Formula & Space group & Theory & Result \\
\hline
ZrMoCo$_{6}$ & #25 & PBE & unit cell volume 98.84 Å³; number of atoms in the cell 8 \\
Y$_{2}$Pd$_{4}$ZnGa$_{3}$ & #115 & r2SCAN & unit cell volume 181.6 Å³; number of atoms in the cell 10 \\
YSc$_{2}$InN$_{4}$ & #8 & PBEsol & cell volume (16 atoms) 197.4 Å³; volume per atom 12.34 Å³ \\
Hf11Ru & Immm & PBEsol & unit cell volume 499.9 Å³; number of formula units Z 2; volume per atom 20.83 Å³ \\
ordered In$_{0.2}$Al$_{0.8}$P & #160 & OFR2 & volume of the conventional unit cell (hexagonal axes) 639.8 Å³; number of atoms in the cell 30 \\
Mg$_{3}$Ga$_{6}$As$_{8}$ & #156 & r2SCAN & unit cell volume 383.2 Å³; number of formula units Z 1; volume per atom 22.54 Å³ \\
Cd$_{2}$Sn$_{3}$O$_{8}$ & #12 & PBEsol & cell volume V 354.4 Å³; number of atoms in the cell 26 \\
chalcopyrite magnesium germanium arsenide & - & LDA & volume of the conventional unit cell 390.2 Å³; number of formula units Z 4 \\